ZrFe3Si2 (P6/mmm), temperature: 300
functional: self-consistent phonons (a learned potential corrected by r2SCAN, on DFT's structure as the potential relaxed it when warm)
S$_{vib}$ (300 K, SCPH, r2SCAN-corrected MLIP): 147.0 J/(mol K)
lowest temperature of dynamical stability from SCPH with an r2SCAN-corrected MLIP: 0.0 K
anharmonicity measure σ^A at room temperature without zero-point motion (SCPH, r2SCAN-corrected potential): 0.12

monoclinic Ca$_2$CdBi$_2$ (Pm), temperature: 300
functional: self-consistent phonons (a learned potential corrected by r2SCAN+rVV10, on DFT's structure as the potential relaxed it when warm)
S$_{vib}$ (300 K, SCPH, r2SCAN-corrected MLIP): 228.5 J/(mol K)
anharmonicity measure σ^A at room temperature without zero-point motion (SCPH, r2SCAN-corrected potential): 0.26

Rb2PO3 (C2/m), temperature: 300
functional: self-consistent phonons (a learned potential corrected by r2SCAN+rVV10, on DFT's structure as the potential relaxed it when warm)
S$_{vib}$ (300 K, SCPH, r2SCAN-corrected MLIP): 165.0 J/(mol K)
lowest temperature of dynamical stability from SCPH with an r2SCAN-corrected MLIP: 0.0 K
anharmonicity measure σ^A at room temperature without zero-point motion (SCPH, r2SCAN-corrected potential): 0.22

2H-NaTaS$_2$, temperature: 300
functional: self-consistent phonons (a learned potential corrected by r2SCAN, on DFT's structure as the potential relaxed it when warm)
S$_{vib}$ (300 K, SCPH, r2SCAN-corrected MLIP): 102.0 J/(mol K)
lowest temperature of dynamical stability from SCPH with an r2SCAN-corrected MLIP: 0.0 K
anharmonicity measure σ^A at room temperature without zero-point motion (SCPH, r2SCAN-corrected potential): 0.14